Simulation summary

compound	symmetry	theory	result
KNa2ZrF8	P2/m	DFT (r2SCAN)	average net Bader charge per K atom 0.91 e; average net Bader charge per Na atom 0.92 e; average net Bader charge per Zr atom 2.88 e; average net Bader charge per F atom -0.70 e
CuNbO3	P-1	DFT (r2SCAN)	average net Bader charge per Cu atom 0.83 e; average net Bader charge per Nb atom 2.77 e; average net Bader charge per O atom -1.20 e
Nd2MoC2	P4_2/mnm	DFT (r2SCAN)	average net Bader charge per Nd atom 1.31 e; average net Bader charge per Mo atom 0.80 e; average net Bader charge per C atom -1.72 e
Zr3AuP	Cmcm	DFT (r2SCAN)	average net Bader charge per Zr atom 1.42 e; average net Bader charge per Au atom -2.16 e; average net Bader charge per P atom -2.10 e
CaC2-type GdC2	-	DFT (r2SCAN)	average net Bader charge per Gd atom 1.87 e; average net Bader charge per C atom -0.93 e
Ba2SrGa2Si2	Immm	DFT (r2SCAN)	average net Bader charge per Ba atom 1.12 e; average net Bader charge per Sr atom 1.37 e; average net Bader charge per Ga atom -0.52 e; average net Bader charge per Si atom -1.29 e
ThMgIr4	F-43m	DFT (r2SCAN)	average net Bader charge per Th atom 1.83 e; average net Bader charge per Mg atom 1.63 e; average net Bader charge per Ir atom -0.86 e
C8H10FeN4O6S2	P-1	r²SCAN+rVV10	average net Bader charge per Fe atom 1.45 e; average net Bader charge per C atom 0.84 e; average net Bader charge per O atom -1.28 e; average net Bader charge per N atom -1.35 e; average net Bader charge per H atom 0.50 e; average net Bader charge per S atom -0.02 e
NaLu(CO3)2	C2/c	DFT (r2SCAN)	average net Bader charge per Na atom 0.91 e; average net Bader charge per Lu atom 2.32 e; average net Bader charge per C atom 2.40 e; average net Bader charge per O atom -1.34 e
C12H6O2S2	P2_1/c	r²SCAN+rVV10	average net Bader charge per C atom 0.09 e; average net Bader charge per H atom 0.11 e; average net Bader charge per O atom -1.16 e; average net Bader charge per S atom 0.28 e
BiAuSeS	R3m	r²SCAN+rVV10	average net Bader charge per Bi atom 1.30 e; average net Bader charge per Au atom 0.11 e; average net Bader charge per Se atom -0.64 e; average net Bader charge per S atom -0.77 e
BaCaMnS3	Pnma	DFT (r2SCAN)	average net Bader charge per Ba atom 1.47 e; average net Bader charge per Ca atom 1.56 e; average net Bader charge per Mn atom 1.12 e; average net Bader charge per S atom -1.38 e
Sr2BiIrO6	P2_1/c	DFT (r2SCAN)	average net Bader charge per Sr atom 1.63 e; average net Bader charge per Bi atom 1.96 e; average net Bader charge per Ir atom 1.99 e; average net Bader charge per O atom -1.20 e
CaCd2IrO6	P2_1/c	DFT (r2SCAN)	average net Bader charge per Ca atom 1.60 e; average net Bader charge per Cd atom 1.32 e; average net Bader charge per Ir atom 2.31 e; average net Bader charge per O atom -1.09 e
CoIr	Pmmn	DFT (r2SCAN)	average net Bader charge per Co atom 0.38 e; average net Bader charge per Ir atom -0.38 e
AgCuSn2S4	Fmm2	DFT (r2SCAN)	average net Bader charge per Ag atom 0.43 e; average net Bader charge per Cu atom 0.56 e; average net Bader charge per Sn atom 1.26 e; average net Bader charge per S atom -0.88 e